Simulation summary

PET-MAD-S 1.6 (machine-learned potential) run on tetragonal ordered Mg₀.₂Hg₀.₄Zn₀.₄Te (I4̄m2) finished: wavenumber of the lowest-lying optical phonon at the Brillouin zone centre (negative if imaginary) = 21.79 cm-1
DFT-r2SCAN run on monoclinic TiPd₄Sn (C2/m) finished: plasma frequency = 3.48 eV, rms Fermi velocity ⟨v_F²⟩^(1/2) = 3.71 ×10⁵ m/s, interconnect figure of merit ρλ = 16.7 ×10⁻¹⁶ Ω m², ωp,min = 2.84 eV, largest principal plasma frequency = 4.01 eV, ρλ product along the best axis = 12.0 ×10⁻¹⁶ Ω m²
DFT-r2SCAN run on monoclinic Pd₄Pt₂Zn (C2/m) finished: ΔEf = -0.2 eV atom⁻¹
DFT-r2SCAN run on cubic V₃Fe (Fm3̄m) finished: Curie temperature = 649 K, T_MFA = 928 K, ΘCW = -2830 K, magnon bandwidth W = 466 meV
DFT-r2SCAN run on tetragonal Pd₂RhSn (P4/mmm) (remark: metallic, and in good metals electrons carry most of the heat) finished: B/G ratio = 3.28, longitudinal sound velocity vL = 4.75 km/s, transverse speed of sound = 2.21 km/s, Debye sound velocity vD = 2.49 km/s, characteristic Debye temperature Θ = 296 K, amorphous limit of the lattice thermal conductivity = 0.81 W/(m·K)
r2SCAN+rVV10 shifted to the HSE06 gap run on triclinic C₂₂H₁₂MnO₈ (P1̄) finished: E_onset (direct absorption, α = 1/μm) = 4.28 eV, theoretical energy difference ΔE (absorption onset minus band gap) = 1.04 eV, E_onset (direct absorption, α = 10/μm) = 4.35 eV, absorption coefficient at 589 nm from direct transitions = 0.00 per μm, ideal solar cell efficiency for a 0.5 μm thick absorber with direct absorption only = 1.0 %
DFT-PBEsol run on Sc2HfN3 (P-3m1) finished: bulk modulus = 234 GPa
DFT-r2SCAN run on tetragonal CuAgZn₂ (P4/mmm) finished: shear modulus of elasticity = 38.3 GPa, Young modulus = 104 GPa, Poisson's ratio = 0.36, crystallographic density Dx = 8.98 g/cm3, bulk modulus (K) = 119 GPa, universal anisotropy index A^U = 4.4
DFT-r2SCAN run on orthorhombic HoVB₄ (Pbam) finished: average imaginary part of the interband relative permittivity (800–2500 nm) = 27
WC run on CsCl-type SnTe finished: ΔEf = -0.1 eV atom⁻¹; vs expt.: SnTe (Fm-3m): formation enthalpy = -60.7 kJ/mol (298 K)
DFT-r2SCAN run on Sr2CoGa3 (P63/mmc) finished: mean Bader atomic volume of strontium = 19.4 Å3, mean Bader atomic volume of cobalt = 18.9 Å3, mean Bader atomic volume of gallium = 24.3 Å3
DFT-r2SCAN run on orthorhombic BiTa₂O₆F (Imma) finished: mean atomic volume = 14 Å^3/atom
DFT-r2SCAN run on tetragonal SrSi₃ (I4/mmm) finished: shear modulus of elasticity = 47 GPa, Young modulus = 111 GPa
rVV10 run on rhombohedral NbW₃O₈ (R3m) (remark: doubtful: the cell and its end members may not have kept one structure) finished: mixing energy relative to NbO₂ and WO₂ in the R3m structure = -19.00 meV/atom
DFT-r2SCAN run on tetragonal CrSi (P4/nmm) finished: mean Bader atomic volume of chromium = 10.5 Å3, mean Bader atomic volume of silicon = 12.6 Å3
DFT-HSE06 run on monoclinic AgCrHfS₄ (Cm) finished: clamped-ion dielectric permittivity ε(∞) = 7.73, optical index n = 2.78, birefringence δ = 0.402, optical reflectivity at photon energies below Eg = 0.222, clamped-ion polarisability = 23.4 Å³ per formula unit